Computed values

vdW-DF3-opt2 predicts that LiNdTe5Se [P2_1/m] has a cell volume of 931.5 Å³, a number of atoms in the cell of 32 and a volume per atom of 29.11 Å³.